DFT results

formula; space group; case; method; remark; wavenumber of the lowest-lying optical phonon at the Brillouin zone centre (negative if imaginary) [cm^-1]
Sn2As2Te5; P-3m1, No. 164; -1% equibiaxial strain in (0001); LDA; doubtful; 31.14